Simulation summary

compound	space group	theory	unit cell volume (hexagonal axes) [Å³]	number of atoms in the cell
Al₂Cd₂O₅	#160	HSE06	315.5	27